Simulation summary

crystal & space group & method & result \\
\hline
PtRhF6 & C2 & r²SCAN & largest spin moment within a sphere 0.51 μB \\
Sc3Co & Pnma & r²SCAN & largest spin moment within a sphere 0.74 μB; mean spin splitting in the top 1 eV of filled states 0.017 eV; mean spin splitting in the bottom 1 eV of empty states 0.014 eV; largest spin polarisation of a current 7 %; best other order less best altermagnet 2.3 meV per magnetic atom \\
Hf2TiGa2 & P4/mbm & r²SCAN & largest spin moment within a sphere 1.22 μB; best other order less best altermagnet -103 meV per magnetic atom \\
Li2V3SbO8 & R-3m & r²SCAN+U & largest spin moment within a sphere 1.52 μB; best other order less best altermagnet -34 meV per magnetic atom \\
CsMnCr2O8 & P-1 & r²SCAN+U & largest spin moment within a sphere 3.26 μB \\
MgCoNiAl & F-43m & r²SCAN & largest spin moment within a sphere 1.18 μB \\
LiNbO3-type LiReO3 & - & r²SCAN & largest spin moment within a sphere 0.59 μB; best other order less best altermagnet -27 meV per magnetic atom \\
Na4Y3US8 & R-3m & r²SCAN & largest spin moment within a sphere 2.58 μB \\